Crystal, Symmetry, Method, Result
SrLaMnFeO6, "R3, No. 146", r2SCAN+U, cell volume (hexagonal axes) 347.7 Å³; number of atoms in the cell 30
LiCl·H2O, "Cmcm, No. 63", DFT-r2SCAN, cell volume (Z = 8) 442.4 Å³
Al2Pb, Fm-3m, DFT-PBE, cell volume 333.8 Å³; number of formula units Z 4
Pd3PtS4, "Fmmm, No. 69", DFT-PBEsol, cell volume (32 atoms) 587.5 Å³; volume per atom 18.36 Å³
La3Cd5Zn, "P-62m, No. 189", DFT-r2SCAN, cell volume 236.7 Å³; number of formula units Z 1
La2SnCl2, "R-3m, No. 166", r2SCAN+rVV10, cell volume (hexagonal axes) 487.5 Å³; number of atoms in the cell 15
low cristobalite (SiO2), -, MACE-MPA-0 (machine-learned potential), cell volume 186.1 Å³; number of formula units Z 4
In3P2Sb, "I-4m2, No. 119", DFT-PBEsol, cell volume (12 atoms) 339.0 Å³
LaPd, "Cmcm, No. 63", DFT-r2SCAN, cell volume (8 atoms) 204.9 Å³
ZnAlSbTe, "R3m, No. 160", HSE06+D3, "cell volume (hexagonal axes, 12 atoms) 334.1 Å³; volume per atom 27.84 Å³"
YSi2, "I4/mmm, No. 139", DFT-r2SCAN, cell volume 132.2 Å³; number of atoms in the cell 6
CsAuC2, "P42/mmc, No. 131", r2SCAN-L, cell volume 236.1 Å³; number of atoms in the cell 8
FeNbF6, "P-1, No. 2", r2SCAN+U, cell volume (Z = 1) 114.2 Å³; volume per atom 14.27 Å³
TaVAu6, "Cmmm, No. 65", DFT (LDA), cell volume 260.3 Å³; number of atoms in the cell 16; volume per atom 16.27 Å³
NaScTe2, "P63/mmc, No. 194", DFT-PBEsol, cell volume 227.9 Å³; number of formula units Z 2; volume per atom 28.49 Å³
PrMgGa, "P-62m, No. 189", DFT-r2SCAN, cell volume (9 atoms) 222.3 Å³
HfAl2, "P6/mmm, No. 191", DFT-PBEsol, cell volume 51.78 Å³; number of atoms in the cell 3
MgRuIrAl, "F-43m, No. 216", DFT-PBEsol, cell volume (16 atoms) 221.4 Å³; volume per atom 13.84 Å³
Zr2SSeTe2, Pm, BEEF-vdW, cell volume 178.3 Å³; number of formula units Z 1
La2PtNiZn4, "Amm2, No. 38", HSE12, cell volume 315.5 Å³; number of formula units Z 2; volume per atom 19.72 Å³
Mn2FePtNi2, "P4mm, No. 99", PET-OMat-S (machine-learned potential), cell volume 77.12 Å³; number of atoms in the cell 6
Rh6Be5As, "Cmmm, No. 65", DFT-r2SCAN, cell volume (24 atoms) 267.4 Å³
orthorhombic Sb2S3, -, PET-OMat-S+D3(BJ) (machine-learned potential), cell volume 467.5 Å³; number of formula units Z 4
Ag5Au2Sn, "Pbam, No. 55", DFT-r2SCAN, cell volume (16 atoms) 288.6 Å³; volume per atom 18.04 Å³
Sr2MnReO6, "Fm-3m, No. 225", CHGNet 0.3.0 (machine-learned potential), cell volume 534.3 Å³; number of formula units Z 4
AgCuSn2, P-3m1, MACE-MPA-0 (machine-learned potential), cell volume (4 atoms) 86.95 Å³
ZnSnF6, "R-3, No. 148", r2SCAN+U, cell volume (hexagonal axes) 318.5 Å³; number of atoms in the cell 24
SrLaSn2, "Pmc21, No. 26", DFT-r2SCAN, cell volume (Z = 2) 265.4 Å³
La3AuAl3Si2, "P-62m, No. 189", LAK, cell volume 209.0 Å³; number of atoms in the cell 9
Sc2InSe4, Cmcm, r2SCAN+rVV10, cell volume (28 atoms) 655.8 Å³
La2CuAgPt4Zn4, P2/m, vdW-DF3-opt1, cell volume 212.3 Å³; number of atoms in the cell 12
Nb2ZrVB3, "Cm, No. 8", optB88-vdW, cell volume (Z = 2) 192.3 Å³